Computed values

formula & symmetry & method & real part of the dielectric constant at a wavelength of 633 nm & imaginary relative permittivity (2nk) at 633 nm \\
\hline
cubic CoInSn & No. 216 & r2SCAN & -1.6 & 18 \\